| formula | space group | functional | remark | B/G ratio | longitudinal sound velocity [km/s] | transverse elastic wave velocity v_t [km/s] | mean sound velocity v_m [km/s] | Debye characteristic temperature [K] | minimum lattice thermal conductivity [W m-1 K-1] |
|---|---|---|---|---|---|---|---|---|---|
| YbPdSb | Pnma | r²SCAN | metallic, and in good metals electrons carry most of the heat | 2.39 | 3.67 | 1.90 | 2.13 | 226 | 0.53 |
| InSbO3 | R-3, rhombohedral | r2SCAN+rVV10 | - | 1.66 | 3.49 | 2.01 | 2.24 | 261 | 0.64 |
| HfZr6In | P4/mmm | r²SCAN | metallic, and in good metals electrons carry most of the heat | 2.28 | 4.47 | 2.35 | 2.63 | 276 | 0.63 |
| Nb2RhIr3 | Cmmm, orthorhombic | r²SCAN | metallic, and in good metals electrons carry most of the heat | 2.18 | 5.51 | 2.94 | 3.28 | 395 | 1.0 |
| ThPt2Si2 | P4/nmm, tetragonal | r²SCAN | metallic, and in good metals electrons carry most of the heat | 2.50 | 4.70 | 2.40 | 2.69 | 306 | 0.77 |
| La2Zn6Ge3 | P-62m | r²SCAN | metallic, and in good metals electrons carry most of the heat | 1.43 | 4.76 | 2.86 | 3.17 | 352 | 0.81 |
| Sr4Bi6O19 | I23, cubic | r²SCAN | - | 1.76 | 3.72 | 2.12 | 2.35 | 279 | 0.70 |
| Ba2BiNbO6 | C2/m | r²SCAN | - | 3.08 | 5.20 | 2.48 | 2.78 | 331 | 0.90 |